monoclinic Pd3Cu6Au (P21/m) / r²SCAN / electrons per atom (filled shells, Pd 4d) 9.5 / band centre from the Fermi level (filled shells, Pd 4d) -2.71 eV / electrons per atom (filled shells, Cu 3d) 9.8 / band centre from the Fermi level (filled shells, Cu 3d) -2.38 eV / electrons per atom (filled shells, Au 5d) 9.7 / band centre from the Fermi level (filled shells, Au 5d) -4.91 eV
orthorhombic Hf2ZrMn (Cmcm) / r²SCAN / electrons per atom (filled shells, Hf 5d) 3.1 / band centre from the Fermi level (filled shells, Hf 5d) -1.68 eV / electrons per atom (filled shells, Zr 4d) 3.1 / band centre from the Fermi level (filled shells, Zr 4d) -1.60 eV / electrons per atom (filled shells, Mn 3d) 5.6 / band centre from the Fermi level (filled shells, Mn 3d) -2.76 eV
monoclinic Ca2Rh2InSn3 (Cm) / r²SCAN / electrons per atom (filled shells, Rh 4d) 8.6 / band centre from the Fermi level (filled shells, Rh 4d) -2.34 eV / electrons per atom (filled shells, In 5s) 1.3 / band centre from the Fermi level (filled shells, In 5s) -5.75 eV / electrons per atom (filled shells, In 5p) 2.3 / band centre from the Fermi level (filled shells, In 5p) -2.80 eV
triclinic GaSe2 (P1) / r²SCAN+rVV10 / electrons per atom (filled shells, Ga 4s) 1.1 / band centre from the valence band top (filled shells, Ga 4s) -7.40 eV / electrons per atom (filled shells, Ga 4p) 1.7 / electrons per atom (filled shells, Se 4p) 4.3 / band centre from the valence band top (filled shells, Se 4p) -3.00 eV
SrRhPdSb2 (P4/nmm) / r²SCAN / electrons per atom (filled shells, Sb 5p) 3.6 / band centre from the Fermi level (filled shells, Sb 5p) -3.63 eV
cubic Laves phase LuIr2 / r²SCAN / electrons per atom (filled shells, Lu 5d) 2.2 / band centre from the Fermi level (filled shells, Lu 5d) -3.19 eV / electrons per atom (filled shells, Lu 4f) 14 / band centre from the Fermi level (filled shells, Lu 4f) -4.82 eV / electrons per atom (filled shells, Ir 5d) 7.9 / band centre from the Fermi level (filled shells, Ir 5d) -3.21 eV
triclinic BaYMgNbO6 (P1) / r²SCAN / electrons per atom (filled shells, Ba 5p) 5.9 / band centre from the valence band top (filled shells, Ba 5p) -9.84 eV / electrons per atom (filled shells, Y 4d) 1.2 / band centre from the valence band top (filled shells, Y 4d) -2.36 eV / electrons per atom (filled shells, Nb 4d) 2.6 / band centre from the valence band top (filled shells, Nb 4d) -3.34 eV
trigonal CaEu2I6 (P-31m) / r²SCAN+rVV10 / electrons per atom (filled shells, Eu 5d) 1.3 / electrons per atom (filled shells, Eu 4f) 7.0 / band centre from the valence band top (filled shells, Eu 4f) -0.08 eV / electrons per atom (filled shells, I 5p) 5.4 / band centre from the valence band top (filled shells, I 5p) -3.71 eV
monoclinic CaNiF4 (C2/c) / r²SCAN+U / electrons per atom (filled shells, Ni 3d) 8.1 / band centre from the valence band top (filled shells, Ni 3d) -1.61 eV / electrons per atom (filled shells, F 2p) 5.8 / band centre from the valence band top (filled shells, F 2p) -2.62 eV
Cu2ZnSnS4 (I-42m) / r²SCAN / electrons per atom (filled shells, Cu 3d) 9.7 / band centre from the valence band top (filled shells, Cu 3d) -1.90 eV / electrons per atom (filled shells, Zn 3d) 10 / band centre from the valence band top (filled shells, Zn 3d) -7.43 eV / electrons per atom (filled shells, Sn 5s) 1.2 / band centre from the valence band top (filled shells, Sn 5s) -9.25 eV
monoclinic BiGaO3 (P21/c) / r²SCAN / electrons per atom (filled shells, Bi 6s) 1.7 / band centre from the valence band top (filled shells, Bi 6s) -8.03 eV / electrons per atom (filled shells, Bi 6p) 1.3 / band centre from the valence band top (filled shells, Bi 6p) -3.32 eV / electrons per atom (filled shells, Ga 4s) 0.5 / band centre from the valence band top (filled shells, Ga 4s) -5.61 eV
tetragonal PtGaTaO6 (P42nm) / r²SCAN / electrons per atom (filled shells, Ta 5d) 2.3 / band centre from the valence band top (filled shells, Ta 5d) -4.69 eV / electrons per atom (filled shells, O 2p) 4.9 / band centre from the valence band top (filled shells, O 2p) -3.62 eV
monoclinic NiPtBi6 (C2/m) / r²SCAN+rVV10 / electrons per atom (filled shells, Bi 6p) 3.2 / band centre from the Fermi level (filled shells, Bi 6p) -3.04 eV
Ti2CoIr2PdAl2 (P-4m2) / r²SCAN / electrons per atom (filled shells, Ti 3d) 2.8 / band centre from the Fermi level (filled shells, Ti 3d) -2.93 eV / electrons per atom (filled shells, Co 3d) 7.8 / band centre from the Fermi level (filled shells, Co 3d) -2.54 eV / electrons per atom (filled shells, Ir 5d) 8.1 / band centre from the Fermi level (filled shells, Ir 5d) -3.64 eV
AmAsO4 (I41/a) / r²SCAN / electrons per atom (filled shells, Am 6d) 1.1 / band centre from the valence band top (filled shells, Am 6d) -4.74 eV / electrons per atom (filled shells, Am 5f) 6.2 / band centre from the valence band top (filled shells, Am 5f) -0.43 eV / electrons per atom (filled shells, As 4s) 0.6 / band centre from the valence band top (filled shells, As 4s) -9.84 eV
NiCo8S8 pentlandite / r²SCAN / electrons per atom (filled shells, Ni 3d) 8.7 / band centre from the Fermi level (filled shells, Ni 3d) -2.39 eV / electrons per atom (filled shells, Co 3d) 7.9 / band centre from the Fermi level (filled shells, Co 3d) -2.27 eV / electrons per atom (filled shells, S 3p) 4.5 / band centre from the Fermi level (filled shells, S 3p) -5.70 eV
orthorhombic NbRhTe4 (Pmn21) / r²SCAN+rVV10 / electrons per atom (filled shells, Te 5p) 4.1 / band centre from the Fermi level (filled shells, Te 5p) -3.33 eV
cubic Ta3Al2C (P4132) / r²SCAN / electrons per atom (filled shells, Ta 5d) 4.0 / band centre from the Fermi level (filled shells, Ta 5d) -3.01 eV / electrons per atom (filled shells, Al 3p) 2.3 / band centre from the Fermi level (filled shells, Al 3p) -3.87 eV / electrons per atom (filled shells, C 2p) 3.3 / band centre from the Fermi level (filled shells, C 2p) -4.46 eV
hexagonal SrAu3Bi3 (P63/m) / r²SCAN+rVV10 / electrons per atom (filled shells, Au 5d) 9.7 / band centre from the Fermi level (filled shells, Au 5d) -4.85 eV / electrons per atom (filled shells, Bi 6s) 1.9 / band centre from the Fermi level (filled shells, Bi 6s) -11.03 eV / electrons per atom (filled shells, Bi 6p) 3.4 / band centre from the Fermi level (filled shells, Bi 6p) -3.04 eV
trigonal AgZnScCl6 (P-31c) / r²SCAN / electrons per atom (filled shells, Ag 4d) 9.9 / band centre from the valence band top (filled shells, Ag 4d) -1.41 eV / electrons per atom (filled shells, Zn 3d) 10 / band centre from the valence band top (filled shells, Zn 3d) -5.74 eV / electrons per atom (filled shells, Sc 3d) 1.5 / electrons per atom (filled shells, Cl 3p) 5.5
triclinic NpP2BrO8 (P-1) / r²SCAN / electrons per atom (filled shells, Br 4p) 4.6 / band centre from the valence band top (filled shells, Br 4p) -1.25 eV / electrons per atom (filled shells, O 2p) 4.8 / band centre from the valence band top (filled shells, O 2p) -3.75 eV
orthorhombic CrRhPt4 (Fddd) / r²SCAN / electrons per atom (filled shells, Cr 3d) 4.8 / band centre from the Fermi level (filled shells, Cr 3d) -2.19 eV / electrons per atom (filled shells, Rh 4d) 8.2 / band centre from the Fermi level (filled shells, Rh 4d) -2.83 eV / electrons per atom (filled shells, Pt 5d) 8.9 / band centre from the Fermi level (filled shells, Pt 5d) -3.67 eV
orthorhombic ZrVAs (Pnma) / r²SCAN / electrons per atom (filled shells, As 4p) 3.7 / band centre from the Fermi level (filled shells, As 4p) -4.61 eV
monoclinic Sc3Ni2Si4 (C2/m) / r²SCAN / electrons per atom (filled shells, Sc 3d) 2.0 / band centre from the Fermi level (filled shells, Sc 3d) -2.21 eV / electrons per atom (filled shells, Ni 3d) 8.9 / band centre from the Fermi level (filled shells, Ni 3d) -2.48 eV / electrons per atom (filled shells, Si 3p) 3.1 / band centre from the Fermi level (filled shells, Si 3p) -3.51 eV
tetragonal Cs2TlVOF5 (I4mm) / r²SCAN+U / electrons per atom (filled shells, Cs 5p) 5.9 / band centre from the valence band top (filled shells, Cs 5p) -7.53 eV / electrons per atom (filled shells, Tl 6s) 1.8 / band centre from the valence band top (filled shells, Tl 6s) -3.36 eV / electrons per atom (filled shells, Tl 6p) 0.5 / band centre from the valence band top (filled shells, Tl 6p) -5.21 eV
Sc2RhCuGa4 (Amm2) / r²SCAN / electrons per atom (filled shells, Sc 3d) 1.8 / band centre from the Fermi level (filled shells, Sc 3d) -1.98 eV / electrons per atom (filled shells, Rh 4d) 8.4 / band centre from the Fermi level (filled shells, Rh 4d) -2.73 eV / electrons per atom (filled shells, Cu 3d) 9.6 / band centre from the Fermi level (filled shells, Cu 3d) -3.68 eV
monoclinic Y6AlS5 (C2/m) / r²SCAN / electrons per atom (filled shells, Y 4d) 2.1 / electrons per atom (filled shells, Al 3p) 2.5 / band centre from the Fermi level (filled shells, Al 3p) -1.30 eV / electrons per atom (filled shells, S 3p) 4.7 / band centre from the Fermi level (filled shells, S 3p) -5.24 eV
hexagonal Sc6WSb2 (P-62m) / r²SCAN / electrons per atom (filled shells, Sc 3d) 1.8 / band centre from the Fermi level (filled shells, Sc 3d) -1.53 eV / electrons per atom (filled shells, W 5d) 5.3 / band centre from the Fermi level (filled shells, W 5d) -1.45 eV / electrons per atom (filled shells, Sb 5s) 1.6 / band centre from the Fermi level (filled shells, Sb 5s) -9.95 eV
triclinic Bi6O5F8 (P1) / r²SCAN / electrons per atom (filled shells, Bi 6s) 1.8 / band centre from the valence band top (filled shells, Bi 6s) -7.82 eV / electrons per atom (filled shells, Bi 6p) 1.2 / band centre from the valence band top (filled shells, Bi 6p) -3.70 eV / electrons per atom (filled shells, O 2p) 5.0 / band centre from the valence band top (filled shells, O 2p) -2.08 eV
YCuZn3 (Cmcm) / r²SCAN / electrons per atom (filled shells, Y 4d) 2.5 / band centre from the Fermi level (filled shells, Y 4d) -2.09 eV / electrons per atom (filled shells, Cu 3d) 9.8 / band centre from the Fermi level (filled shells, Cu 3d) -3.26 eV / electrons per atom (filled shells, Zn 3d) 10 / band centre from the Fermi level (filled shells, Zn 3d) -7.44 eV
Rb2Co(SO4)2·6H2O (P21/c) / r²SCAN+U / electrons per atom (filled shells, Rb 4p) 6.0 / band centre from the valence band top (filled shells, Rb 4p) -8.96 eV / electrons per atom (filled shells, Co 3d) 7.2 / band centre from the valence band top (filled shells, Co 3d) -1.93 eV / electrons per atom (filled shells, H 1s) 0.4 / band centre from the valence band top (filled shells, H 1s) -7.60 eV
orthorhombic Sc2Ni3Rh3 (Pmmm) / r²SCAN / electrons per atom (filled shells, Sc 3d) 1.9 / band centre from the Fermi level (filled shells, Sc 3d) -2.48 eV / electrons per atom (filled shells, Ni 3d) 8.8 / band centre from the Fermi level (filled shells, Ni 3d) -1.74 eV / electrons per atom (filled shells, Rh 4d) 8.4 / band centre from the Fermi level (filled shells, Rh 4d) -2.49 eV